Computed values

With r2SCAN with HSE06 band edges, we obtain for B on C's site in 15R-SiC (R3m) (site 3a at 0 0 0.05, in the growth that favours it most) (remark: further charges may be stable) a charge-state 0 formation energy (E_F at the VB maximum) of 1.97 eV and a charge-state -1 formation energy (E_F at the VB maximum) of 2.89 eV. Calculations on InAgY2 (P4/mmm) with r2SCAN yield an absorptive part of the interband relative permittivity at 0.5 eV of 21, an absorptive part of the interband relative permittivity at 0.75 eV of 17, an absorptive part of the interband relative permittivity at 1 eV of 22, an absorptive part of the interband relative permittivity at 1.25 eV of 29, an absorptive part of the interband relative permittivity at 1.5 eV of 26 and an absorptive part of the interband relative permittivity at 2 eV of 17. Calculations on a Zr2HfSc6(001) slab (Amm2) with PBEsol yield a surface energy σ of 1.36 J/m^2. With r2SCAN, we obtain for Cs2SrCeO4 (P2/m) an average QTAIM charge of Cs of 0.79 e, an average QTAIM charge of Sr of 1.57 e, an average QTAIM charge of Ce of 2.27 e and an average QTAIM charge of O of -1.36 e.